First-principles data

Formula, Symmetry, Method, Result, lab value
LaGdNi4In2, Pmm2, r2SCAN, convex hull distance ΔE_hull 13 meV/atom; energy of cohesion 4.35 eV/atom; total DOS at the Fermi energy 0.48 per eV per atom; unenhanced Sommerfeld coefficient γ 9.12 mJ/(mol K²); theoretical density 8.49 g/cc, -
LaTiAs, P4/nmm, r2SCAN, convex hull distance ΔE_hull 140 meV/atom; energy of cohesion 4.91 eV/atom; total DOS at the Fermi energy 0.48 per eV per atom; unenhanced Sommerfeld coefficient γ 3.42 mJ/(mol K²); theoretical density 6.29 g/cc, -
KCd₄As₃, R3̄m, r2SCAN+rVV10, convex hull distance ΔE_hull 0.0 meV/atom; energy of cohesion 2.26 eV/atom; total DOS at the Fermi energy 0.01 per eV per atom; unenhanced Sommerfeld coefficient γ 0.16 mJ/(mol K²); theoretical density 5.73 g/cc, -
VRhPd, Cmcm, r2SCAN, convex hull distance ΔE_hull 34 meV/atom; energy of cohesion 5.08 eV/atom; total DOS at the Fermi energy 0.68 per eV per atom; unenhanced Sommerfeld coefficient γ 4.83 mJ/(mol K²); theoretical density 10.37 g/cc, -
Ca₂Al₃Si₄, Cmc2₁, r2SCAN, convex hull distance ΔE_hull 194 meV/atom; energy of cohesion 3.91 eV/atom; total DOS at the Fermi energy 0.34 per eV per atom; unenhanced Sommerfeld coefficient γ 7.20 mJ/(mol K²); theoretical density 2.70 g/cc, -
CaCo₂Ga₂, I4/mmm, r2SCAN, convex hull distance ΔE_hull 166 meV/atom; energy of cohesion 3.64 eV/atom; total DOS at the Fermi energy 0.25 per eV per atom; unenhanced Sommerfeld coefficient γ 2.90 mJ/(mol K²); theoretical density 5.89 g/cc, -
Sr₂VS₄, Pnma, r2SCAN, convex hull distance ΔE_hull 75 meV/atom; energy of cohesion 4.65 eV/atom; total DOS at the Fermi energy 0.25 per eV per atom; unenhanced Sommerfeld coefficient γ 4.13 mJ/(mol K²); theoretical density 3.41 g/cc, -
Rb₂CdNpO₆, Fm3̄m, r2SCAN, convex hull distance ΔE_hull 105 meV/atom; energy of cohesion 4.44 eV/atom; total DOS at the Fermi energy 0.46 per eV per atom; unenhanced Sommerfeld coefficient γ 10.8 mJ/(mol K²); theoretical density 6.55 g/cc; formation energy with SOC -2.106 eV/atom, -
TmFe₅P₃, Pnma, r2SCAN, convex hull distance ΔE_hull 8 meV/atom; total DOS at the Fermi energy 0.46 per eV per atom; unenhanced Sommerfeld coefficient γ 9.72 mJ/(mol K²); theoretical density 7.64 g/cc; μ_net without 4f moments 0.00 μB per formula unit, -
FeIrB, Fdd2, r2SCAN, convex hull distance ΔE_hull 51 meV/atom; energy of cohesion 6.19 eV/atom; total DOS at the Fermi energy 0.42 per eV per atom; unenhanced Sommerfeld coefficient γ 3.00 mJ/(mol K²); theoretical density 12.28 g/cc; formation energy with SOC -0.185 eV/atom, -
NiRu₂Pt₈, C2/m, r2SCAN, convex hull distance ΔE_hull 30 meV/atom; energy of cohesion 5.72 eV/atom; total DOS at the Fermi energy 1.15 per eV per atom; unenhanced Sommerfeld coefficient γ 29.8 mJ/(mol K²); theoretical density 18.77 g/cc; formation energy with SOC -0.018 eV/atom, -
W2PdPt8, C2/m, r2SCAN, convex hull distance ΔE_hull 40 meV/atom; energy of cohesion 6.17 eV/atom; total DOS at the Fermi energy 0.80 per eV per atom; unenhanced Sommerfeld coefficient γ 20.9 mJ/(mol K²); theoretical density 20.12 g/cc; formation energy with SOC -0.198 eV/atom, -
Mg₂Rh₄AlSn, P4/mmm, r2SCAN, convex hull distance ΔE_hull 4 meV/atom; energy of cohesion 4.80 eV/atom; total DOS at the Fermi energy 0.19 per eV per atom; unenhanced Sommerfeld coefficient γ 3.60 mJ/(mol K²); theoretical density 8.59 g/cc; formation energy with SOC -0.789 eV/atom, -
MnP-type IrSi, Pnma, r2SCAN, convex hull distance ΔE_hull 0.0 meV/atom; energy of cohesion 6.63 eV/atom; total DOS at the Fermi energy 0.35 per eV per atom; unenhanced Sommerfeld coefficient γ 1.64 mJ/(mol K²); theoretical density 12.95 g/cc; formation energy with SOC -0.706 eV/atom, "density 13.065 g/cm³ (X-ray), formation enthalpy -134 kJ/mol (298 K)"
Cu₄Zn₅, I4/mmm, r2SCAN, convex hull distance ΔE_hull 48 meV/atom; energy of cohesion 2.62 eV/atom; total DOS at the Fermi energy 0.24 per eV per atom; unenhanced Sommerfeld coefficient γ 5.13 mJ/(mol K²); theoretical density 8.49 g/cc, -
SrPdSb3, Pbcm, r2SCAN+rVV10, convex hull distance ΔE_hull 63 meV/atom; energy of cohesion 3.58 eV/atom; total DOS at the Fermi energy 0.44 per eV per atom; unenhanced Sommerfeld coefficient γ 5.20 mJ/(mol K²); theoretical density 7.00 g/cc; formation energy with SOC -0.621 eV/atom, -
LaY₃Au₂, Pmc2₁, r2SCAN, convex hull distance ΔE_hull 19 meV/atom; energy of cohesion 4.53 eV/atom; total DOS at the Fermi energy 0.92 per eV per atom; unenhanced Sommerfeld coefficient γ 13.02 mJ/(mol K²); theoretical density 8.07 g/cc; formation energy with SOC -0.706 eV/atom, -
CaTi4S8, C2/m, r2SCAN, convex hull distance ΔE_hull 6 meV/atom; energy of cohesion 5.12 eV/atom; total DOS at the Fermi energy 0.48 per eV per atom; unenhanced Sommerfeld coefficient γ 14.7 mJ/(mol K²); theoretical density 2.90 g/cc, -
MnCrBr₆, C2/m, r2SCAN+U+rVV10, convex hull distance ΔE_hull 85 meV/atom; total DOS at the Fermi energy 0.51 per eV per atom; unenhanced Sommerfeld coefficient γ 9.68 mJ/(mol K²); theoretical density 4.34 g/cc, -
Mg₂PtAu₆, C2/m, r2SCAN, convex hull distance ΔE_hull 35 meV/atom; energy of cohesion 3.67 eV/atom; total DOS at the Fermi energy 0.28 per eV per atom; unenhanced Sommerfeld coefficient γ 5.85 mJ/(mol K²); theoretical density 15.45 g/cc; formation energy with SOC -0.379 eV/atom, -
SrCuBi2, I4/mmm, r2SCAN+rVV10, convex hull distance ΔE_hull 91 meV/atom; energy of cohesion 3.25 eV/atom; total DOS at the Fermi energy 0.46 per eV per atom; unenhanced Sommerfeld coefficient γ 4.32 mJ/(mol K²); theoretical density 8.56 g/cc; formation energy with SOC -0.467 eV/atom, -
BaAu, Pm3̄m, r2SCAN, convex hull distance ΔE_hull 27 meV/atom; energy of cohesion 3.49 eV/atom; total DOS at the Fermi energy 0.81 per eV per atom; unenhanced Sommerfeld coefficient γ 3.82 mJ/(mol K²); theoretical density 8.75 g/cc; formation energy with SOC -0.749 eV/atom, -
AlHf₃N₂, P6₃/mmc, r2SCAN, convex hull distance ΔE_hull 31 meV/atom; energy of cohesion 6.79 eV/atom; total DOS at the Fermi energy 0.28 per eV per atom; unenhanced Sommerfeld coefficient γ 4.02 mJ/(mol K²); theoretical density 11.47 g/cc; formation energy with SOC -1.410 eV/atom, -
V6Mo5Si, Immm, r2SCAN, convex hull distance ΔE_hull 53 meV/atom; energy of cohesion 5.28 eV/atom; total DOS at the Fermi energy 0.60 per eV per atom; unenhanced Sommerfeld coefficient γ 17.2 mJ/(mol K²); theoretical density 8.00 g/cc, -